Simulation summary

| formula | symmetry | case | method | remark | result | measured |
|---|---|---|---|---|---|---|
| PrMn2GeSi | I4mm | double counting: fixed, kelvin: 600 | r²SCAN+DMFT at 600 K with a fixed double counting, paramagnetic | 4f levels left out; 4f moments left out | paramagnet's gap by DMFT 0.0 eV; largest instantaneous local moment along one axis by DMFT 3.19 μB | - |
| YMn2Si2 | I4/mmm | double counting: fixed, bands: pbesol, kelvin: 600 | PBEsol+DMFT at 600 K with a fixed double counting, paramagnetic | - | paramagnet's gap by DMFT 0.0 eV; lasting local moment by DMFT 2.10 μB; instantaneous local moment by DMFT 2.71 μB | - |
| gamma′-PtFe3N | - | double counting: fixed, bands: r2scan, kelvin: 600 | r²SCAN+DMFT at 600 K with no U on the anions and a fixed double counting, paramagnetic | - | paramagnet's gap by DMFT 0.0 eV; paramagnet's largest lasting local moment along one axis by DMFT 1.57 μB; largest instantaneous local moment along one axis by DMFT 2.27 μB | - |
| ScMnAl2Si2 | P63/mmc | double counting: fixed, bands: r2scan, kelvin: 600 | r²SCAN+DMFT at 600 K with a fixed double counting, paramagnetic | - | paramagnet's gap by DMFT 0.0 eV; mass enhancement by DMFT 1.16; electronic heat capacity coefficient γ by DMFT, per formula unit 3.4 mJ/(mol K²); paramagnet's largest lasting local moment along one axis by DMFT 0.17 μB; largest instantaneous local moment along one axis by DMFT 1.81 μB | - |
| MnZrSi2 | Immm | u: 7.0, double counting: fixed, bands: r2scan, kelvin: 600 | r²SCAN+DMFT at 600 K with U = 7 eV and a fixed double counting, paramagnetic | - | paramagnet's gap by DMFT 0.0 eV; paramagnet's largest lasting local moment along one axis by DMFT 1.10 μB; largest instantaneous local moment along one axis by DMFT 2.17 μB | - |
| GaCo5 | C2/m | double counting: fixed, kelvin: 300 | r²SCAN+DMFT at 300 K with a fixed double counting, paramagnetic | - | paramagnet's gap by DMFT 0.0 eV; paramagnet's largest lasting local moment along one axis by DMFT 0.38 μB; largest instantaneous local moment along one axis by DMFT 1.53 μB | - |
| V4BaO6 | P4/mmm | double counting: following, bands: r2scan, kelvin: 600 | r²SCAN+DMFT at 600 K, paramagnetic | - | paramagnet's gap by DMFT 0.0 eV; lasting local moment by DMFT 0.77 μB; instantaneous local moment by DMFT 1.87 μB | - |
| Rh3V13 | Pm-3m | double counting: fixed, bands: r2scan, kelvin: 600 | r²SCAN+DMFT at 600 K with a fixed double counting, paramagnetic | - | paramagnet's gap by DMFT 0.0 eV; mass enhancement by DMFT 1.21; electronic heat capacity coefficient γ by DMFT, per formula unit 18.2 mJ/(mol K²); lasting local moment by DMFT 0.13 μB; instantaneous local moment by DMFT 1.852 μB | - |
| Ga2Fe5Si | I4/mmm | - | PBEsol+DMFT at 600 K with a fixed double counting, paramagnetic | - | paramagnet's gap by DMFT 0.0 eV; mass enhancement by DMFT 4.00; electronic heat capacity coefficient γ by DMFT, per formula unit 132.4 mJ/(mol K²); largest instantaneous local moment along one axis by DMFT 2.26 μB; lasting local moment by DMFT 1.61 μB | - |
| B2 MnNi | Pm-3m | double counting: fixed, kelvin: 600 | r²SCAN+DMFT at 600 K with a fixed double counting, paramagnetic | - | paramagnet's gap by DMFT 0.0 eV; paramagnet's largest lasting local moment along one axis by DMFT 3.56 μB; largest instantaneous local moment along one axis by DMFT 3.71 μB | MnNi (L1_0, P4/mmm): band gap = 0 eV (a metal, no gap) |
| Mn2Mg | P63/mmc | double counting: fixed, bands: pbesol, kelvin: 600 | PBEsol+DMFT at 600 K with a fixed double counting, paramagnetic | - | paramagnet's gap by DMFT 0.0 eV; paramagnet's largest lasting local moment along one axis by DMFT 3.22 μB; largest instantaneous local moment along one axis by DMFT 3.44 μB | - |
| Co3Mn2Si | Cmmm | - | r²SCAN+DMFT at 600 K with a fixed double counting, paramagnetic | - | paramagnet's gap by DMFT 0.0 eV; largest instantaneous local moment along one axis by DMFT 3.60 μB; paramagnet's largest lasting local moment along one axis by DMFT 3.41 μB | - |
| Zn4VTi | F-43m | double counting: fixed, bands: r2scan, kelvin: 600 | r²SCAN+DMFT at 600 K with a fixed double counting, paramagnetic | - | paramagnet's gap by DMFT 0.0 eV; paramagnet's largest lasting local moment along one axis by DMFT 1.73 μB; largest instantaneous local moment along one axis by DMFT 2.54 μB | - |
| Sc2MoFe3 | P63/mmc | double counting: fixed, bands: r2scan, kelvin: 600 | r²SCAN+DMFT at 600 K with a fixed double counting, paramagnetic | - | paramagnet's gap by DMFT 0.0 eV; paramagnet's largest lasting local moment along one axis by DMFT 0.64 μB; largest instantaneous local moment along one axis by DMFT 1.91 μB | - |
| Fe5Ge2 | C2/m | - | PBEsol+DMFT at 600 K with a fixed double counting, paramagnetic | - | paramagnet's gap by DMFT 0.0 eV; largest instantaneous local moment along one axis by DMFT 2.30 μB; paramagnet's largest lasting local moment along one axis by DMFT 1.74 μB | - |
| CoY2LiC2 | P42/mnm | double counting: fixed, bands: pbesol, kelvin: 600 | PBEsol+DMFT at 600 K with a fixed double counting, paramagnetic | - | paramagnet's gap by DMFT 0.0 eV; mass enhancement by DMFT 2.09; electronic heat capacity coefficient γ by DMFT, per formula unit 28.1 mJ/(mol K²); paramagnet's largest lasting local moment along one axis by DMFT 0.99 μB; largest instantaneous local moment along one axis by DMFT 1.66 μB | - |